First-principles data

CuCrF6 (R-3) / r2SCAN+U / density 4.24 g/cm³